Simulation summary

formula; space group; case; theory; remark; result
TaSbO5; No. 9; -; TASK; -; theoretical energy gap 3.52 eV
GaCoGe2; No. 63; -; r2SCAN meta-GGA; -; "absolute value of the nuclear quadrupole coupling constant of gallium 49.0 MHz; position of the highest-frequency peak in the gallium NQR spectrum 26.6 MHz; main component V_zz of the EFG tensor at Ge 4.50 ×10²¹ V/m²; η of the EFG at Ge 0.01; absolute value of the nuclear quadrupole coupling constant of germanium 21.3 MHz; position of the highest-frequency peak in the germanium NQR spectrum 3.55 MHz"
In4Mg3; No. 139; -; r2SCAN meta-GGA; -; "L* 95; CIELAB red-green coordinate a* 0.00; colour coordinate b* 0.00; chroma C* 0.00"
a-Hf0.7Y0.3O1.35N0.34/GaN insulator-semiconductor interface; -; -; r2SCAN with hybrid band edges; "a learned potential made the glass; this method failed a lab check: barrier for electrons"; conduction-edge offset (barrier for electrons) 1.152 eV
gallium magnesium oxide glass (Ga0.95Mg0.05O1.475); -; -; r2SCAN+rVV10; a learned potential made the glass; "ion-clamped dielectric constant 3.54; static dielectric constant κ 11.1"
cubic diamond (C); -; interstitial Zn; DD-RSH-CAM; -; "charge-state transition level (+2/+1) referenced to the VBM 1.87 eV; charge-state transition level (+2/+1) under the CBM 3.71 eV"
SrVMoO6; P1; -; r2SCAN+U and HSE06; -; "maximum longitudinal piezoelectric stress coefficient 0.55 C/m²; largest longitudinal piezoelectric charge coefficient 8.1 pC/N; maximum piezoelectric strain constant in shear 15.6 pC/N; unsigned hydrostatic piezo coefficient d_h 3.2 pC/N; maximum longitudinal piezoelectric voltage coefficient 52.7 mV m/N; max. coupling kt² 1.4 %"
RbTe3; No. 12; -; r2SCAN+rVV10; -; "NN Te–Te separation 2.83 Å; d_NN(Rb–Te) 3.77 Å"